Crystal	Symmetry	Functional	Result
AlTi5	Cmmm, no. 65	r2SCAN	crystal density 4.34 g/cm³
Mn2HF3	C2/m	r2SCAN+U	crystal density 3.65 g/cm³; energy relative to the most stable decomposition products 50 meV per atom